Calculated properties

AgAl4 (Immm) / r2SCAN / states at the Fermi level: 0.34 per eV per atom
ZnMnS2 (P3m1) / r2SCAN / field gradient Vzz (Zn): 0.138 ×10²¹ V/m² / field gradient's asymmetry (Zn): 0.53 / quadrupole coupling size (Zn): 0.407 MHz / highest NQR line (Zn): 0.116 MHz / field gradient Vzz (Mn): -0.52 ×10²¹ V/m² / field gradient's asymmetry (Mn): 0.66
CaMg5Ag2 (Immm) / r2SCAN / unscreened plasma energy of free electrons: 6.30 eV / least unscreened plasma energy over polarisations: 5.93 eV / lowest plasmon: 9.66 eV / plasmonic quality −ε1/ε2 at 633 nm: 1.8 / sunlight absorbed by an opaque piece: 17 % / daylight through a 10 nm film: 34 %
Fe0.49Co0.27Al0.1B0.14 metallic glass / r2SCAN (remark: a learned potential made the glass; some cells are partly ordered) / harmonic heat capacity (100 K): 0.238 J/(g K) / harmonic heat capacity (150 K): 0.340 J/(g K) / harmonic heat capacity (200 K): 0.400 J/(g K) / harmonic heat capacity (250 K): 0.437 J/(g K) / harmonic heat capacity (300 K): 0.460 J/(g K) / harmonic heat capacity (400 K): 0.487 J/(g K)
Ca4LaPd5 (P4/mmm) / r2SCAN / unscreened plasma energy of free electrons: 4.29 eV / least unscreened plasma energy over polarisations: 4.12 eV / lowest plasmon: 9.75 eV / plasmonic quality −ε1/ε2 at 633 nm: 0.87 / sunlight absorbed by an opaque piece: 36 % / daylight through a 10 nm film: 42 %
ZnAl2O4(001) (spinel structure) with a Co(0001) overlayer / r2SCAN+rVV10 (remark: this method failed a lab check: a work of adhesion's change between two substrates) / work of separation: 1.06 J/m² / work of adhesion (at most twice the metal's surface energy): 1.06 J/m² / contact angle: 126 degrees
La5YN6 (C2/m) / r2SCAN + spin-orbit coupling (remark: The undoped crystal's own electrons and holes change the coefficient by 10 μV/K or more up to 10¹⁸ per cm³ at 300 K, up to 10²⁰ at 600 K and up to 10²⁰ at 900 K, and the second set's often at heavier doping and lower temperature too. Those values, of which some even have their sign reversed, hang on the gap, and on giving electrons and holes the same relaxation time. r2SCAN usually makes a gap too narrow. HSE06 gives these bands a gap of 0.74 eV) / undoped Seebeck coefficient (third, 300 K): -373 μV/K / undoped Seebeck coefficient (third, 600 K): -224 μV/K / undoped Seebeck coefficient (third, 900 K): -183 μV/K
Ti3MnB4 (Pmmm) / r2SCAN / elastic constant (C44): 136 GPa / elastic constant (C55): 161 GPa / elastic constant (C66): 231 GPa
CaAl (Cmcm) / r2SCAN / volume: 26 Å³/atom
Ba2ScTcO6 (C2/m) / r2SCAN / states at the Fermi level: 0.17 per eV per atom
Ga2VSe4 (P-3m1) / r2SCAN+rVV10 / shear modulus: 21 GPa / Young's modulus: 54 GPa
Y6GeTe2Se3 (C2/m) / r2SCAN+rVV10 / nearest neighbours (Y–Ge): 2.83 Å / nearest neighbours (Y–Se): 2.85 Å / nearest neighbours (Y–Te): 3.07 Å